Calculated properties

* cubic ordered Na0.5Li1.5O (Pn-3m): PET-OMAD-S (machine-learned potential) (remark: doubtful: the cell and its end members may not have kept one structure) energy of mixing from Li2O and Na2O in the Fm-3m structure 140.1 meV/atom